Simulation summary

According to r2SCAN, C15 CaAl2 (Fd-3m) has a mass per unit volume of 2.47 g/cm³, an E_compound − E_competing phases of -31 meV per atom, an energy of cohesion of 3.46 eV/atom and a density of states at the Fermi energy of 0.41 per eV per atom. In the lab, it shows a density of 2.405 g/cm³ (X-ray density). According to r2SCAN+rVV10, rhombohedral GdTlSe2 (R-3m) has an electron effective mass of 1.30 m₀. According to r2SCAN, Pb5Zr3Ti2O15 (R3m) has a ⟨q_Bader⟩(Pb) of 1.39 e, a ⟨q_Bader⟩(Zr) of 2.65 e, a ⟨q_Bader⟩(Ti) of 2.33 e and a ⟨q_Bader⟩(O) of -1.30 e. According to PET-OMAD-S (machine-learned potential), tetragonal Si3CGe2 (I-4m2) (-2.4% uniaxial strain along [110]) has a lowest q = 0 optical phonon frequency ν_opt (minus sign if imaginary) of 90.32 cm-1. According to r2SCAN, orthorhombic GdSeO3Cl (Pnma) has a stiffness coefficient c44 of 16.9 GPa, a stiffness coefficient c55 of 35.2 GPa and a stiffness coefficient c66 of 4.7 GPa. According to r2SCAN+rVV10, Rb2CaMgSb2 (P-4m2) has a modulus of elasticity in shear of 12.1 GPa, a Young's modulus E of 30.9 GPa, a Poisson's ratio σ of 0.27, a mass per unit volume of 3.61 g/cm³, a K of 22.7 GPa and a universal anisotropy of 0.92. According to r2SCAN+rVV10, monoclinic C5H8N2O3 (P21) has an electron effective mass at 10° from the c axis of 3.1 m₀, an electron effective mass along [010] of 3.8 m₀ and an electron effective mass at 10° from the normal to the bc plane of 9.4 m₀. At the r2SCAN level, Li3Tb3ZrS8 (R-3m) shows an enthalpy of formation of -2.06 eV/atom. According to r2SCAN, tetragonal ordered Cd0.5Zn0.5O (I-42d) has an E_above_hull of 56 meV per atom, an energy of cohesion of 3.45 eV/atom and a mass per unit volume of 6.30 g/cm³. At the r2SCAN level, trigonal NpPtPbO6 (P-31c) shows a ⟨q_Bader⟩(Pb) of 1.56 e, a ⟨q_Bader⟩(Pt) of 1.60 e, a ⟨q_Bader⟩(Np) of 2.76 e and a ⟨q_Bader⟩(O) of -0.99 e. According to r2SCAN, rhombohedral Cr8Co3NiS16 (R3m) has a splitting between the top valence band and the next same-spin band of 0.00 eV. According to r2SCAN+rVV10, ZrPtGe(001) (Pnma)/Ge(111) (Fd-3m) (remark: this method failed a lab check: work of separation) has a W_sep of 2.50 J/m2. At the r2SCAN+D3(BJ) level, Zr2SnS2Se4 (P3m1) shows a lowest q = 0 optical phonon frequency ν_opt (minus sign if imaginary) of 21.31 cm-1. At the r2SCAN+rVV10 level, orthorhombic GdTeAt (Pmmn) shows a maximum spin moment within an atomic sphere of 7.03 μB. According to r2SCAN+rVV10, orthorhombic BiSbSe3 (Pnma) has an effective mass of electrons along the crystallographic a axis of 0.30 m₀, an effective mass of electrons along the crystallographic c axis of 0.49 m₀ and an electron effective mass along [010] of 0.67 m₀. According to r2SCAN, rhombohedral Zn15Zr2Mg2 (R-3m) has a cell volume per atom of 15.2 Å³ per atom. According to r2SCAN, Fe3Rh12Al (P4/mmm) has a number of electrons in occupied 3d states per Fe atom of 6.4, an occupied Fe 3d band center relative to the Fermi level of -3.60 eV, a number of electrons in occupied 4d states per Rh atom of 8.3, an occupied Rh 4d band center relative to the Fermi level of -2.82 eV, a number of electrons in occupied 3p states per Al atom of 2.1 and an occupied Al 3p band center relative to the Fermi level of -3.96 eV. At the r2SCAN+rVV10 level, the (20-21) surface of LaNi4B (P6/mmm) (no spin) shows a surface energy of 2.10 J/m2. According to HSE06, Na2CdZrO4 (I-4) has a lowest q = 0 optical phonon frequency ν_opt (minus sign if imaginary) of 127.6 cm-1. At the r2SCAN+rVV10 level, monoclinic C10H16ClNO (P21) shows a number of electrons in occupied 2p states per N atom of 3.5, a N 2p-band center vs. VBM (occupied states) of -7.15 eV, a number of electrons in occupied 3p states per Cl atom of 5.7 and a Cl 3p-band center vs. VBM (occupied states) of -0.93 eV. According to r2SCAN, cubic InIrY4 (F-43m) has a DOS near EF (about ±0.4 eV) of 0.770 states/eV per atom. According to r2SCAN+rVV10 with HSE06 band edges, V_Ba in tetragonal InBa3Se4Br (I4/mcm) (site 8h at 0.15 0.65 0, in the growth that favours it most) (remark: further charges may be stable) has a defect formation energy at mid-gap of -0.17 eV. According to r2SCAN, rhombohedral ordered Sr0.5Ca0.5O (R-3m) has a stiffness coefficient c11 of 189 GPa, a stiffness coefficient c12 of 59.1 GPa, a stiffness coefficient c13 of 60.3 GPa, a stiffness coefficient c33 of 195 GPa, a stiffness coefficient c44 of 71.7 GPa and a stiffness coefficient c14 of 3.2 GPa. According to r2SCAN, cubic ScAgRb2Br6 (Fm-3m) has a mass per unit volume of 4.09 g/cm³, an E_compound − E_competing phases of 11 meV per atom and an energy of cohesion of 3.33 eV/atom. According to r2SCAN, tetragonal AlGa2AgCa (I-4m2) has a σ_abs/V for a small spherical nanoparticle in water at λ = 400–700 nm of 14 μm²/μm³ and a σ_abs/V for a small spherical nanoparticle in water at λ = 700–1350 nm of 8.4 μm²/μm³. According to r2SCAN, Ni substituting for Co (next to 8 Co and 4 Pd) in Co5Pd3 (I4/mmm) (5% Ni) (remark: doubtful: differences from other cells or methods may come from unequal k-meshes, smearings or other settings) has a total magnetization of the cell of 42.32 μB. According to HSE06 + spin-orbit coupling, monoclinic ordered AgGaTe1.5Se0.5 (C2) has an intrinsic Seebeck coefficient at 600 K of -605 uV/K and an intrinsic Seebeck coefficient at 900 K of -407 uV/K. At the r2SCAN level, Mg(OH)F (Pnma) shows a ⟨q_Bader⟩(Mg) of 1.78 e, a ⟨q_Bader⟩(O) of -1.46 e, a ⟨q_Bader⟩(H) of 0.59 e and a ⟨q_Bader⟩(F) of -0.91 e. According to r2SCAN, a self-trapped electron in ScWN3 (R3c) (remark: no self-trapped carrier was found) has a polaron stabilization energy of 0.00 eV. According to r2SCAN with HSE06 band edges, Al_i in triclinic ordered Ga0.5Al1.5O3 (P-1) (in the growth that favours it most) (remark: further charges may be stable) has a defect formation energy at mid-gap of 3.89 eV. At the r2SCAN level, HgPu2O2 (I4/mmm) shows a plasma frequency of 2.08 eV, a root-mean-square Fermi velocity of 1.99 ×10⁵ m/s, a bulk resistivity × electron mean free path of 33.7 ×10⁻¹⁶ Ω m², a lowest plasma frequency ωp of 0.84 eV, a max. plasma freq. of 2.48 eV and a product of resistivity and electron mean free path along the most favourable axis of 25.7 ×10⁻¹⁶ Ω m². At the HSE06 level, Cl_O in amorphous lanthanum-aluminum-oxygen (20 at.% La, 20 at.% Al and 60 at.% O) (mean over sites) (remark: this method failed its lab check; a learned potential made the glass; only 2 of 6 sites gave a value) shows a defect U_eff, charge state 0 of -0.40 eV.